Calculated properties

At the CHGNet 0.3.0 (machine-learned potential) level, Cd₃Pd in I4/mmm, no. 139 shows a volume of the unit cell of 154.6 Å³ and a number of formula units Z of 2.